First-principles data

r2SCAN meta-GGA run on Ti3VC2 (Imma) finished: total spin moment per formula unit = 0.00 μB